Computed values

Formula & Space group & Functional & Result \\
\hline
Mg5Al(OH)13·4H2O & #1 & r2SCAN+rVV10 & mean Bader charge (Mg) 1.76 e; mean Bader charge (Al) 2.59 e; mean Bader charge (O) -1.41 e; mean Bader charge (H) 0.60 e \\
Sr3MgIn & #63 & r2SCAN meta-GGA & mean Bader charge (Sr) 1.09 e; mean Bader charge (Mg) -1.13 e; mean Bader charge (In) -2.15 e \\
Y12ScC7 & #148 & r2SCAN meta-GGA & mean Bader charge (Y) 1.21 e; mean Bader charge (Sc) 1.75 e; mean Bader charge (C) -2.33 e \\
CaLa2Mg & #71 & r2SCAN meta-GGA & mean Bader charge (Ca) 1.20 e; mean Bader charge (La) -0.14 e; mean Bader charge (Mg) -0.91 e \\
Ba2MgCu3Sn4 & #115 & r2SCAN meta-GGA & mean Bader charge (Ba) 1.23 e; mean Bader charge (Mg) 1.47 e; mean Bader charge (Cu) -0.39 e; mean Bader charge (Sn) -0.69 e \\
Zn4SeS3 & #160 & r2SCAN meta-GGA & mean Bader charge (Zn) 0.93 e; mean Bader charge (Se) -0.83 e; mean Bader charge (S) -0.96 e \\
CrRhSnO6 & #102 & r2SCAN+U & mean Bader charge (Cr) 2.05 e; mean Bader charge (Rh) 1.77 e; mean Bader charge (Sn) 2.60 e; mean Bader charge (O) -1.07 e \\
C8H4K2O4 & #14 & r2SCAN+rVV10 & mean Bader charge (K) 0.88 e; mean Bader charge (H) 0.06 e; mean Bader charge (C) 0.41 e; mean Bader charge (O) -1.31 e \\
Y2MgHf & #123 & r2SCAN meta-GGA & mean Bader charge (Y) 0.99 e; mean Bader charge (Mg) -0.63 e; mean Bader charge (Hf) -1.34 e \\
Co3Ni3Si2 & R3m & r2SCAN meta-GGA & mean Bader charge (Co) -0.10 e; mean Bader charge (Ni) -0.08 e; mean Bader charge (Si) 0.28 e \\
Ba2PrRuO6 & #225 & r2SCAN meta-GGA & mean Bader charge (Ba) 1.59 e; mean Bader charge (Pr) 2.14 e; mean Bader charge (Ru) 2.16 e; mean Bader charge (O) -1.25 e \\
Ac2FeCrO6 & #123 & r2SCAN+U & mean Bader charge (Fe) 1.90 e; mean Bader charge (Cr) 1.85 e; mean Bader charge (Ac) 2.28 e; mean Bader charge (O) -1.38 e \\